{"formula": "NbRh3(100)/ZrSe2(0001) stack", "xc": "r2SCAN+rVV10", "d_min (film–substrate) [Å]": 2.39, "interface dipole (ID) [eV]": -0.352}
{"formula": "ZnSe(110)/SrMoO4(001) stack, fit 2", "xc": "r2SCAN+rVV10", "work of separation (WoS) [J/m²]": 0.465, "d_min (film–substrate) [Å]": 2.12, "interface dipole (ID) [eV]": 0.798}
{"formula": "HgGa2Se2", "case": "film, in (010) orientation,, ~9 Å slab cut parallel to {11-20} of the hexagonal parent structure, with S occupying the outermost Se sites", "xc": "DFT (LDA)", "conduction band minimum below the vacuum level [eV]": 4.35}
{"formula": "trigonal AcRhPuO6", "sg": "P312, no. 149", "xc": "r2SCAN+U", "energy above the convex hull [meV per atom]": 114, "density [g/cm3]": 8.17}